{"compound": "LuMn6Sn6", "space_group": "P6/mmm", "method": "r²SCAN", "unit cell volume [Å³]": 247.4, "number of formula units Z": 1, "volume per atom [Å³]": 19.03}
{"compound": "MoTa8", "space_group": "I4/mmm", "method": "r²SCAN", "unit cell volume [Å³]": 318.6, "number of formula units Z": 2, "volume per atom [Å³]": 17.70}
{"compound": "C2HfSi", "space_group": "R3m", "method": "SevenNet-l3i5 (machine-learned potential)", "unit cell volume (hexagonal axes, Z = 3) [Å³]": 162.9}
{"compound": "Li4Mo3O8", "space_group": "R3m", "method": "PBE", "unit cell volume (hexagonal axes, Z = 3) [Å³]": 431.6}
{"compound": "AlPS2Se2", "space_group": "P1", "method": "r²SCAN", "cell volume V [Å³]": 149.1, "number of atoms in the cell": 6}
{"compound": "Al4BiGaP4", "space_group": "R3m", "method": "GFN1-xTB (tight binding)", "volume of the conventional unit cell (hexagonal axes) [Å³]": 727.7, "number of formula units Z": 3}
{"compound": "GeHf4SnN8", "space_group": "Pm", "method": "PET-OMat-S+D3(BJ) (machine-learned potential)", "unit cell volume [Å³]": 211.7, "number of formula units Z": 1}
{"compound": "V3W", "space_group": "Fm-3m", "method": "SevenNet-0 (machine-learned potential)", "unit cell volume (16 atoms) [Å³]": 226.2}
{"compound": "F6KMg2Rb", "space_group": "P4/mmm", "method": "SevenNet-l3i5 (machine-learned potential)", "volume of the conventional unit cell [Å³]": 137.0, "number of atoms in the cell": 10}
{"compound": "O4TiV2", "space_group": "Fd-3m", "method": "HSE06", "cell volume [Å³]": 612.6, "number of formula units Z": 8, "volume per atom [Å³]": 10.94}
{"compound": "monoclinic B2S3", "space_group": "P21/c", "method": "r²SCAN", "cell volume [Å³]": 850.8, "number of formula units Z": 8, "volume per atom [Å³]": 21.27}
{"compound": "orthorhombic tridymite (O2Si)", "space_group": "C2221", "method": "PBEsol", "volume of the unit cell (Z = 8) [Å³]": 367.2, "volume per atom [Å³]": 15.30}